DFT results

r2SCAN meta-GGA gives Bi2W3O16Te2 [#15] (at a temperature of 300 K) a phononic part of the thermal conductivity for heat flow along the crystallographic a axis of 1.2 W/m·K, a κ_L along b of 1.3 W/m·K and a κ_L along c of 1.1 W/m·K. r2SCAN meta-GGA gives Cu2BaGeS4 [#152] (at a temperature of 300 K) a phononic part of the thermal conductivity for heat flow along the crystallographic a axis of 1.9 W/m·K, a κ_L along b of 1.9 W/m·K and a κ_L along c of 1.7 W/m·K. r2SCAN meta-GGA gives tau-MnAl [P4/mmm] (at 600 K) (remark: metallic, and in good metals electrons carry most of the heat; by PBEsol, their part is 52 W/(m K) at 300 K; the lattice part leaves out scattering by electrons, so may be too high) a phononic part of the thermal conductivity for heat flow along the crystallographic a axis of 13 W/m·K, a κ_L along b of 13 W/m·K and a κ_L along c of 12 W/m·K. r2SCAN meta-GGA predicts that Zn2SiF8 [#12] (at a temperature of 300 K) has a lattice thermal conductivity κ_L of 4.0 W/m·K, a lattice thermal conductivity without isotope scattering of 4.0 W/m·K, a lattice thermal conductivity at a crystallite size of 100 nm of 3.1 W/m·K, a lattice thermal diffusivity of 1.3 mm²/s, a ρc_v of 3.02 MJ/(m³ K) and an anharmonic phonon linewidth as a percentage of phonon frequency (weighted by heat capacity) of 4.4.